{"compound": "KNaO4Ru", "space_group": "No. 11", "method": "r²SCAN", "electron density of states mass [m_e]": 16, "effective density of conduction states at 300 K [per cm³]": 1.6e+21, "distance to the next conduction band of its spin [eV]": 0.00, "hole density of states mass [m_e]": 21, "effective density of valence states at 300 K [per cm³]": 2.4e+21, "distance to the next valence band of its spin [eV]": 0.05}
{"compound": "O12Y4Zr3", "space_group": "No. 1", "method": "r²SCAN", "electron density of states mass [m_e]": 2.8, "effective density of conduction states at 300 K [per cm³]": 1.2e+20, "distance to the next conduction band [eV]": 0.20, "hole mass [m_e]": 7.6, "hole density of states mass [m_e]": 16, "effective density of valence states at 300 K [per cm³]": 1.5e+21}
{"compound": "Cr2O8PdRb", "space_group": "No. 147", "method": "r²SCAN", "electron density of states mass [m_e]": 6.7, "effective density of conduction states at 300 K [per cm³]": 4.3e+20, "distance to the next conduction band of its spin [eV]": 0.15, "hole mass [m_e]": 5.5, "hole density of states mass [m_e]": 7.4, "effective density of valence states at 300 K [per cm³]": 5e+20}
{"compound": "C19H20Ru", "space_group": "No. 2", "method": "r²SCAN+rVV10", "electron density of states mass [m_e]": 9.2, "effective density of conduction states at 300 K [per cm³]": 7e+20, "distance to the next conduction band [eV]": 0.00, "hole mass [m_e]": 29, "hole density of states mass [m_e]": 14, "effective density of valence states at 300 K [per cm³]": 1.3e+21}
{"compound": "I6MnRbV", "space_group": "No. 5", "method": "r²SCAN+U+rVV10", "electron density of states mass [m_e]": 3.9, "effective density of conduction states at 300 K [per cm³]": 2e+20, "distance to the next conduction band of its spin [eV]": 0.98, "distance to the conduction bottom of the other spin [eV]": 1.38, "hole mass [m_e]": 3.0, "hole density of states mass [m_e]": 2.2}
{"compound": "inverse perovskite LiSrH3", "space_group": "Pm-3m", "method": "r²SCAN", "electron density of states mass [m_e]": 0.87, "effective density of conduction states at 300 K [per cm³]": 2e+19, "distance to the next conduction band [eV]": 2.84, "hole mass [m_e]": 0.38, "hole density of states mass [m_e]": 0.81, "effective density of valence states at 300 K [per cm³]": 1.8e+19}
{"compound": "Br8CeInK2", "space_group": "No. 10", "method": "r²SCAN+U", "electron density of states mass [m_e]": 1.3, "effective density of conduction states at 300 K [per cm³]": 3.9e+19, "distance to the next conduction band of its spin [eV]": 0.20, "distance to the conduction bottom of the other spin [eV]": 0.04, "hole density of states mass [m_e]": 19, "effective density of valence states at 300 K [per cm³]": 2.1e+21}
{"compound": "Br8CrIn2", "space_group": "No. 12", "method": "r²SCAN+U+rVV10", "electron density of states mass [m_e]": 9.8, "effective density of conduction states at 300 K [per cm³]": 7.7e+20, "distance to the next conduction band of its spin [eV]": 0.01, "hole mass [m_e]": 8.7, "hole density of states mass [m_e]": 6.5, "effective density of valence states at 300 K [per cm³]": 4.1e+20}
{"compound": "AlCr3FeMgO8", "space_group": "No. 1", "method": "r²SCAN+U", "electron density of states mass [m_e]": 2.0, "effective density of conduction states at 300 K [per cm³]": 7e+19, "distance to the next conduction band of its spin [eV]": 0.08, "hole mass [m_e]": 30, "hole density of states mass [m_e]": 16, "effective density of valence states at 300 K [per cm³]": 1.6e+21}
{"compound": "AuOSSb", "space_group": "No. 4", "method": "r²SCAN", "electron density of states mass [m_e]": 1.2, "effective density of conduction states at 300 K [per cm³]": 3.5e+19, "distance to the next conduction band [eV]": 0.22, "hole mass [m_e]": 3.4, "hole density of states mass [m_e]": 5.3, "effective density of valence states at 300 K [per cm³]": 3.1e+20}
{"compound": "Ba3O4Zn", "space_group": "No. 167", "method": "r²SCAN", "electron density of states mass [m_e]": 1.6, "effective density of conduction states at 300 K [per cm³]": 5.1e+19, "distance to the next conduction band [eV]": 0.54, "hole mass [m_e]": 1.7, "hole density of states mass [m_e]": 3.8, "effective density of valence states at 300 K [per cm³]": 1.9e+20}
{"compound": "Cs2O12Po3Ti", "space_group": "No. 166", "method": "r²SCAN", "electron density of states mass [m_e]": 0.45, "effective density of conduction states at 300 K [per cm³]": 7.6e+18, "distance to the next conduction band [eV]": 2.16, "hole mass [m_e]": 5.0, "hole density of states mass [m_e]": 10, "effective density of valence states at 300 K [per cm³]": 8.1e+20}
{"compound": "CoO6Pd2", "space_group": "No. 162", "method": "r²SCAN+U+rVV10", "electron density of states mass [m_e]": 3.8, "effective density of conduction states at 300 K [per cm³]": 1.9e+20, "distance to the next conduction band of its spin [eV]": 0.00, "hole mass [m_e]": 3.1, "hole density of states mass [m_e]": 7.3, "effective density of valence states at 300 K [per cm³]": 4.9e+20}
{"compound": "BeLa3LuS7", "space_group": "No. 173", "method": "r²SCAN", "electron density of states mass [m_e]": 3.4, "effective density of conduction states at 300 K [per cm³]": 1.6e+20, "distance to the next conduction band [eV]": 0.84, "hole mass [m_e]": 1.1, "hole density of states mass [m_e]": 1.5, "effective density of valence states at 300 K [per cm³]": 4.6e+19}
{"compound": "AuKNpSe3", "space_group": "No. 63", "method": "r²SCAN+rVV10", "electron density of states mass [m_e]": 6.8, "effective density of conduction states at 300 K [per cm³]": 4.4e+20, "distance to the next conduction band of its spin [eV]": 0.00, "distance to the conduction bottom of the other spin [eV]": 0.86, "hole mass [m_e]": 1.0, "hole density of states mass [m_e]": 1.9}
{"compound": "AgCl4CsZn", "space_group": "No. 11", "method": "r²SCAN+rVV10", "electron density of states mass [m_e]": 0.42, "effective density of conduction states at 300 K [per cm³]": 6.8e+18, "distance to the next conduction band [eV]": 1.12, "hole mass [m_e]": 2.9, "hole density of states mass [m_e]": 8.6, "effective density of valence states at 300 K [per cm³]": 6.3e+20}
{"compound": "BaCe3K2O8", "space_group": "No. 160", "method": "r²SCAN", "electron density of states mass [m_e]": 25, "effective density of conduction states at 300 K [per cm³]": 3.1e+21, "distance to the next conduction band [eV]": 0.01, "hole mass [m_e]": 5.0, "hole density of states mass [m_e]": 12, "effective density of valence states at 300 K [per cm³]": 1e+21}
{"compound": "C8H7Br3N2O3", "space_group": "No. 2", "method": "r²SCAN+rVV10", "electron density of states mass [m_e]": 5.8, "effective density of conduction states at 300 K [per cm³]": 3.5e+20, "distance to the next conduction band [eV]": 0.00, "hole mass [m_e]": 5.7, "hole density of states mass [m_e]": 4.5, "effective density of valence states at 300 K [per cm³]": 2.4e+20}
{"compound": "Tl4S3", "space_group": "P21/c", "method": "r²SCAN+rVV10", "electron density of states mass [m_e]": 1.4, "effective density of conduction states at 300 K [per cm³]": 4.2e+19, "distance to the next conduction band [eV]": 0.00, "hole mass [m_e]": 1.0, "hole density of states mass [m_e]": 2.1, "effective density of valence states at 300 K [per cm³]": 7.8e+19}
{"compound": "CsSnSb", "space_group": "P63mc", "method": "r²SCAN+rVV10", "electron density of states mass [m_e]": 0.14, "effective density of conduction states at 300 K [per cm³]": 1.3e+18, "distance to the next conduction band [eV]": 0.35, "hole mass [m_e]": 0.30, "hole density of states mass [m_e]": 0.75, "effective density of valence states at 300 K [per cm³]": 1.6e+19}
{"compound": "vanadium dioxide fluoride (VO2F)", "space_group": "No. 57", "method": "r²SCAN+rVV10", "electron density of states mass [m_e]": 9.8, "effective density of conduction states at 300 K [per cm³]": 7.7e+20, "distance to the next conduction band [eV]": 0.06, "hole mass [m_e]": 3.1, "hole density of states mass [m_e]": 3.6, "effective density of valence states at 300 K [per cm³]": 1.7e+20}
{"compound": "Mg2N4NaTc", "space_group": "No. 31", "method": "r²SCAN", "electron density of states mass [m_e]": 3.2, "effective density of conduction states at 300 K [per cm³]": 1.4e+20, "distance to the next conduction band [eV]": 0.00, "hole mass [m_e]": 5.3, "hole density of states mass [m_e]": 13, "effective density of valence states at 300 K [per cm³]": 1.2e+21}
{"compound": "Br2CoFRb", "space_group": "No. 11", "method": "r²SCAN+U+rVV10", "electron density of states mass [m_e]": 17, "effective density of conduction states at 300 K [per cm³]": 1.8e+21, "distance to the next conduction band of its spin [eV]": 0.00, "hole mass [m_e]": 9.8, "hole density of states mass [m_e]": 9.3, "effective density of valence states at 300 K [per cm³]": 7.2e+20}
{"compound": "Cr2LiO6V", "space_group": "No. 146", "method": "r²SCAN+U", "electron density of states mass [m_e]": 14, "effective density of conduction states at 300 K [per cm³]": 1.3e+21, "distance to the next conduction band of its spin [eV]": 0.00, "distance to the conduction bottom of the other spin [eV]": 0.28, "hole mass [m_e]": 3.7, "hole density of states mass [m_e]": 3.6}